Simulation summary

Sr2ZnN2 (space group I4/mmm, No. 139), point defect V_{Zn} | r2SCAN with HSE06 band edges | ZPL for capture of a valence-band hole (initial charge state +1): 0.91 eV